DFT results

| Crystal | Space group | System | Functional | Lowest Γ-point phonon frequency excluding acoustic modes (imaginary reported as negative) [cm^-1] |
|---|---|---|---|---|
| AlInP<sub>2</sub> | #122 | (001) plane strained biaxially by -3% | rVV10 | 77.84 |
| SrZnO2 | R-3m | at 6 GPa | PET-OMAD-S (machine-learned potential) | 136.1 |